CdAs2O6 (P-31m)
functional: PBEsol, with the gap widened to HSE06's
electronic permittivity with the gap widened to HSE06's: 3.6
static permittivity with the gap widened to HSE06's: 10.8

Ti3Fe (Fm-3m)
functional: the RPA on formation and cohesion (on r2SCAN's orbitals)
remark: from hcp Ti
formation energy by the RPA: 0.092 eV per atom

KEuPS$_{4}$ (Pnma)
functional: r2SCAN+rVV10
net moment: 1.00 μB/atom

Au$_{2}$ZnSiSe$_{2}$S$_{2}$ (C2)
functional: GGA-PBEsol
hole mass (harmonic mean over directions): 0.464 m_e